Ti$_2$Ni$_2$RhIrGa$_2$ in P$\bar{4}$m2 by r²SCAN → cell volume V 107.9 Å³, number of formula units Z 1
alpha-CdSO4 in Pmn21 by PBEsol → cell volume V 147.1 Å³, number of formula units Z 2, volume per atom 12.26 Å³
InGa$_5$P$_2$As$_4$ in Pm by r²SCAN → cell volume V (12 atoms) 273.2 Å³
BaSrGa4O8 in Imm2 by r²SCAN → cell volume V 410.8 Å³, number of formula units Z 2
MgZn$_3$S$_4$ (magnesium zinc sulfide) in P$\bar{4}$3m by HSEsol → cell volume V (8 atoms) 160.2 Å³
ThRhSb (thorium rhodium antimonide) in R3m by r²SCAN → cell volume V (hexagonal axes) 440.8 Å³, number of atoms in the cell 18, volume per atom 24.49 Å³
hanawaltite (Hg$_7$O$_3$Cl$_2$) by PBEsol → cell volume V 1061 Å³, number of atoms in the cell 48, volume per atom 22.11 Å³
chalcopyrite silver gallium disulfide by r2SCAN+D3 → cell volume V 338.6 Å³, number of formula units Z 4
intermetallic TiMnCoGa in F$\bar{4}$3m by LDA → cell volume V 188.5 Å³, number of atoms in the cell 16
Ba2P2Se6 in P21/c by r²SCAN → cell volume V (20 atoms) 592.4 Å³, volume per atom 29.62 Å³
intermetallic W$_5$Co in Cmmm by PET-OMat-S (machine-learned potential) → cell volume V (Z = 2) 184.7 Å³
CrTi$_2$O$_6$ (chromium titanium oxide) in P$\bar{1}$ by r2SCAN+U → cell volume V (Z = 1) 96.03 Å³
Li2RuIn in F-43m by r²SCAN → cell volume V 246.2 Å³, number of atoms in the cell 16
intermetallic Co$_5$PtCu$_6$ in P$\bar{6}$2m by PBEsol → cell volume V 136.1 Å³, number of formula units Z 1
Pt5AlGa in P4/mmm by PBEsol → cell volume V (7 atoms) 107.8 Å³
LiCu$_2$SbS$_4$ in I$\bar{4}$2m by vdW-DF3-opt1 → cell volume V 316.6 Å³, number of atoms in the cell 16, volume per atom 19.79 Å³
BaCa$_2$Cu$_2$Si$_2$ (barium calcium copper silicide) in R$\bar{3}$m by MACE-MPA-0 (machine-learned potential) → cell volume V (hexagonal axes, 21 atoms) 563.7 Å³
alpha′-Ag3In in Pm-3m by LDA → cell volume V (4 atoms) 68.43 Å³
wurtzite-derived beryllium silicon nitride by PBEsol → cell volume V 133.6 Å³, number of atoms in the cell 16, volume per atom 8.352 Å³
diiridium trioxide in R$\bar{3}$c by r²SCAN → cell volume V (hexagonal axes, Z = 6) 329.7 Å³
La$_6$BiP$_2$Se$_3$ in C2/m by r2SCAN+rVV10 → cell volume V 703.7 Å³, number of formula units Z 2
La6InGe2 in P-62m by r2SCAN+SOC → cell volume V (Z = 1) 278.7 Å³
Cu2GaAl3 in Pmmm by PBE → cell volume V 99.03 Å³, number of formula units Z 1
PbSnO2 in P21/m by rev-vdW-DF2 → cell volume V (Z = 2) 154.0 Å³, volume per atom 19.25 Å³
rutile germanium(IV) oxide in P4$_2$/mnm by optB86b-vdW → cell volume V 57.21 Å³, number of formula units Z 2
Pd$_2$CoCuO$_4$ (palladium cobalt copper oxide) in P2/m by PBEsol (remark: doubtful) → cell volume V 84.26 Å³, number of formula units Z 1, volume per atom 10.53 Å³
tetragonal yttrium disilicide by HISS → cell volume V 227.0 Å³, number of atoms in the cell 12
CaBiO$_2$Br in P2$_1$/m by r²SCAN → cell volume V 210.8 Å³, number of atoms in the cell 10
intermetallic Ag$_7$Cu in P4/mmm by r²SCAN → cell volume V (Z = 1) 132.5 Å³
Hf$_2$TiB$_6$ (hafnium titanium boride) in R$\bar{3}$m by PET-OMAD-S (machine-learned potential) → cell volume V (hexagonal axes) 252.0 Å³, number of formula units Z 3
ZrTiGe (zirconium titanium germanide) in P4/nmm by r²SCAN → cell volume V (Z = 2) 108.8 Å³, volume per atom 18.13 Å³
ThB$_4$O$_8$ in C2/m by HSE06 → cell volume V 473.7 Å³, number of atoms in the cell 52